DFT results

compound, symmetry, case, method, remark, result
InLuCl₆, C2, -, HSE06+BSE, doubtful, exciton binding energy (lowest direct state) 1.213 eV; photon energy of the first optically allowed exciton resonance 4.178 eV; real part of the complex refractive index at 589 nm with excitonic effects 1.900
YKO₂, P6₃/mmc, at 10 GPa, HSE06+BSE, -, exciton binding energy (lowest direct state) 0.649 eV; real part of the complex refractive index at 589 nm with excitonic effects 1.995
Zn₂MgF₆, P3̄1m, -, HSE06+BSE, -, exciton binding energy (lowest direct state) 1.546 eV; photon energy of the first optically allowed exciton resonance 6.184 eV; real part of the complex refractive index at 589 nm with excitonic effects 1.533
SnH2F2, C2/c, -, G0W0+BSE, -, exciton binding energy (lowest direct state) 0.890 eV; photon energy of the first optically allowed exciton resonance 7.604 eV; real part of the complex refractive index at 589 nm with excitonic effects 1.699